DFT results

1. CuScSnSe3 (Pnma, orthorhombic): r²SCAN electron mass parallel to the b-axis 0.74 m₀, effective electron mass in the a direction 1.1 m₀, electron effective mass m_e* along the c direction 1.3 m₀
2. Pb8Zr5Ti3O24 (Pm): r²SCAN bulk modulus B 109 GPa
3. C4H7ClN2Na2O4S (Imma, orthorhombic): r2SCAN and r2SCAN+rVV10 highest polar LO phonon frequency 3588 cm⁻¹
4. OsGa3 (P42/mnm, tetragonal): HSE06 theoretical energy gap 1.15 eV